Computed values

Task: estimate the r2SCAN result for Ca$_3$PaPu$_2$N$_6$ in C2/m.
Answer: calculated energy gap for the semiconducting spin direction 2.08 eV

Q: What does HSE06 give for ordered Ga$_{0.4}$Al$_{0.6}$As in I$\bar{4}$m2?
A: The calculated direct gap E$_g$,dir is 2.084 eV.

Q: What does r2SCAN+U give for Ba$_4$Y$_2$Cu$_6$NiO$_{15}$ in Cm (remark: metallic, and in good metals electrons carry most of the heat)?
A: The bulk modulus divided by modulus of rigidity is 2.20, the speed of sound (longitudinal) is 5.65 km s⁻¹, the transverse sound velocity is 3.01 km s⁻¹, the Debye sound velocity v$_D$ is 3.36 km s⁻¹, the Debye temperature (Θ$_D$) is 422 K and the κ$_{min}$ is 1.2 W/m·K.

Q: What does r2SCAN+rVV10 give for Mn$_2$HfSe$_6$ in C2/m (300 K)?
A: The median speed of the phonons responsible for heat conduction along the hardest heat-flow direction is 1.2 km s⁻¹ and the median lifetime of heat-carrying phonons along the direction of lowest thermal conductivity is 64 ps.

Task: estimate the r2SCAN result for SrScCu10 in Pmmm.
Answer: reflectivity (450 nm) 52 %, reflectivity (550 nm) 56 %, reflectivity (633 nm) 62 % and reflectivity (650 nm) 64 %

Q: What does r2SCAN give for Ba$_2$Ag$_4$Zn$_3$Ga in P$\bar{4}$m2?
A: The magnitude of C$_Q$(Ga) is 6.20 MHz and the highest NQR transition frequency for Ga is 3.10 MHz.

Q: What does r2SCAN give for β-YF3-type SmF$_3$?
A: The m$_h$* along b is 7.4 m0, the hole effective mass along [001] is 9.2 m0 and the a-axis hole effective mass is 23 m0.

Task: estimate the r2SCAN result for Ti2RhPd2 in Cmcm.
Answer: titanium electric field gradient (V$_{zz}$) 0.72 ×10²¹ V/m², asymmetry parameter of the electric field gradient at Ti 0.00, magnitude of C$_Q$(Ti) 4.31 MHz, highest NQR transition frequency for Ti 0.923 MHz, rhodium electric field gradient (V$_{zz}$) -6.06 ×10²¹ V/m² and asymmetry parameter of the electric field gradient at Rh 0.00

Q: What does r2SCAN+rVV10 give for a (1 1 0) slab of AgCd$_2$InS$_4$ in Pmn2$_1$?
A: The surface semi-local DFT ionization potential (IP) is 6.03 eV and the surface semilocal EA is 4.75 eV.

Q: What does r2SCAN+SOC give for free carriers (electrons) in wulfenite (PbMoO$_4$)?
A: The thermopower at 600 K for a doping level of 1e+18 cm⁻³ is -721 μV/K, the thermopower at 600 K for a doping level of 1e+19 cm⁻³ is -522 μV/K, the thermopower at 600 K for a doping level of 1e+20 cm⁻³ is -324 μV/K and the thermopower at 600 K for a doping level of 1e+21 cm⁻³ is -128 μV/K.

Q: What does r2SCAN give for AcBiSnO$_6$ in P$\bar{3}$1c?
A: The O 2p orbital occupancy per atom is 5.0 and the occupied O 2p band center relative to the valence band maximum is -1.57 eV.

Task: estimate the HSE06 result for Ca$_5$Bi$_3$O in I4/mcm.
Answer: calculated band gap including spin-orbit coupling 0.00 eV

Task: estimate the r2SCAN result for Ca$_2$Rh$_2$Si in C2/c.
Answer: Rh 4d orbital occupancy per atom 8.7, centroid of the occupied Rh 4d PDOS (E$_F$ = 0) -2.40 eV, Si 3p orbital occupancy per atom 2.9 and centroid of the occupied Si 3p PDOS (E$_F$ = 0) -3.56 eV

Q: What does r2SCAN give for LiScF$_4$ in I4$_1$/a?
A: The shear modulus G is 33.9 GPa, the elastic modulus (E) is 91.5 GPa, the Poisson's coefficient ν is 0.35, the mass density is 3.42 g/cm^3, the bulk modulus (K) is 100 GPa and the elastic anisotropy index Aᵁ is 1.9.

Task: estimate the r2SCAN result for FeNi$_9$Al$_2$ in P4/mmm.
Answer: reflectivity (450 nm) 64 %, reflectivity (550 nm) 69 %, reflectivity (633 nm) 68 % and reflectivity (650 nm) 68 %

Task: estimate the HSE06 result for MgZrTa in Cmme.
Answer: mean density of states in a window of roughly ±0.2 eV centred on E$_F$ 0.790 states/eV per atom

Q: What does HSE06+SOC give for the AlGaAs (Al content 75%)/InGaAs (In content 6.25%) heterojunction, (001) orientation, at the in-plane lattice constant of GaAs?
A: The conduction-band offset (In$_{0.0625}$Ga$_{0.9375}$As minus Al$_{0.75}$Ga$_{0.25}$As) is -0.310 eV, the valence-band offset (Al$_{0.75}$Ga$_{0.25}$As minus In$_{0.0625}$Ga$_{0.9375}$As) is -0.460 eV, the calculated bandgap of Al$_{0.75}$Ga$_{0.25}$As is 1.961 eV and the calculated bandgap of In$_{0.0625}$Ga$_{0.9375}$As is 1.191 eV.

Task: estimate the r2SCAN result for Sc$_2$ZnAl$_3$ in Fmmm (remark: metallic, and in good metals electrons carry most of the heat).
Answer: bulk modulus divided by modulus of rigidity 1.21, speed of sound (longitudinal) 7.16 km s⁻¹, transverse sound velocity 4.49 km s⁻¹, Debye sound velocity v$_D$ 4.94 km s⁻¹, Debye temperature (Θ$_D$) 562 K and κ$_{min}$ 1.3 W/m·K

Q: What does r2SCAN+rVV10 give for Ag$_2$MgSnTe$_4$ in I$\bar{4}$?
A: The minimum silver–tellurium bond distance d$_{min}$ is 2.77 Å, the minimum magnesium–tellurium bond distance d$_{min}$ is 2.78 Å and the minimum tin–tellurium bond distance d$_{min}$ is 2.78 Å.

Q: What does r2SCAN give for ScMnSb$_2$ in P4/nmm?
A: The resistivity–mean free path product along the worst axis is 209 ×10⁻¹⁶ Ω m².

Q: What does r2SCAN give for Ta$_3$Be$_2$Si in Fddd?
A: The mass density is 11.96 g/cm^3, the energy relative to competing phases is -11 meV atom⁻¹, the E$_{coh}$ is 6.53 eV/atom and the N(E$_F$) is 0.33 per eV per atom.

Q: What does HSE06 give for BaSrFe2O6 in P4/mmm?
A: The calculated E$_g$ (one spin channel) is 1.89 eV.

Q: What does r2SCAN give for Sr$_2$PtAmO$_6$ in P2$_1$/c?
A: The electron band mass is 3.30 m0.

Task: estimate the r2SCAN result for Ba$_7$ZrTa$_8$O$_{16}$N$_8$ in Pm.
Answer: ΔE$_f$ -2.54 eV/atom

Task: estimate the r2SCAN+SOC result for Pb(AsF6)2 in P-4m2.
Answer: VB spin splitting 0.00 meV, conduction-band spin splitting 24 meV and spin-splitting strength α in the conduction band 0.25 eV Å

Task: estimate the r2SCAN result for the $\mathrm{V_{Ge}}$-$\mathrm{N_{Ge}}$ associate in diamond-cubic Ge in Fd$\bar{3}$m.
Answer: acceptor ionization energy (0/−) 0.05 eV, (−/2−) CTL above the VBM 0.26 eV and (2−/3−) CTL above the VBM 0.47 eV

Q: What does r2SCAN give for Zr$_6$RhAs$_2$ in P$\bar{6}$2m?
A: The bare Drude plasma energy is 3.37 eV, the minimum Drude plasma frequency over polarization directions is 2.43 eV, the lowest-energy plasmon is 17.95 eV, the LSPR quality factor −ε′/ε″ (λ = 633 nm) is 0.05, the α$_s$ (opaque sample) is 42 % and the daylight transmission at 10 nm thickness is 22 %.

Q: What does r2SCAN+U give for Mn$_2$GeO$_4$ in Pnma?
A: The electron band mass is 0.38 m0.

Q: What does r2SCAN+rVV10 give for YPtSb(110) [F$\bar{4}$3m] on KI(100) [Fm$\bar{3}$m]?
A: The work of separation is 0.467 J m⁻², the shortest distance across the interface is 3.12 Å and the dipole potential step across the interface is 1.29 eV.

Q: What does PET-MAD-S 1.6 (machine-learned potential) give for Ti3NbCN3 in P4mm (remark: without LO-TO splitting)?
A: The ω$_{max}$(Γ) is 635 cm⁻¹.

Task: estimate the r2SCAN result for Ba$_3$Hf$_2$O$_7$ in I4/mmm.
Answer: electron–LO-phonon coupling constant α$_e$ 2.57, polaron binding energy E$_{pol}$ (electron) 168 meV and mean polar LO phonon energy 63 meV

Task: estimate the r2SCAN and r2SCAN+rVV10 result for Pb9TiO11 in P4.
Answer: wavenumber of the highest-lying longitudinal polar phonon 755 cm⁻¹